DFT results

Crystal, Space group, Functional, Total magnetic moment per atom [Bohr magnetons per atom]
AlScSi, "F-43m, cubic", r2SCAN, 0.0
Al3F10Rb, "P4/mbm, tetragonal", r2SCAN, 0.0
La2NiPt, Amm2, r2SCAN, 0.0
BFeMn, "Fmmm, orthorhombic", r2SCAN, 1.5
BaICl (barium chloroiodide), "Pnma, orthorhombic", r2SCAN, 0.0
EuNaO6Ti2, "P1, triclinic", r2SCAN, 0.6
Bi2STe2, "R3m, rhombohedral", r2SCAN+rVV10, 0.0
As2Ca2Cu, "P63/mmc, hexagonal", r2SCAN, 0.0
Na4CuAgSb2, C2/m, r2SCAN+rVV10, 0.0
Cd4OF6, P-42m, r2SCAN, 0.0
KNbSe3, Cmc21, r2SCAN+rVV10, 0.0
Cs2I6InNa, "Fm-3m, cubic", r2SCAN+rVV10, 0.0
BaCaO2, "R-3m, rhombohedral", r2SCAN+rVV10, 0.0
LiMgNaSi, "F-43m, cubic", r2SCAN, 0.0
AgCNi3, "Pm-3m, cubic", PBEsol, 0.1
Cs2Ge3O9Sn, "P63/m, hexagonal", r2SCAN, 0.0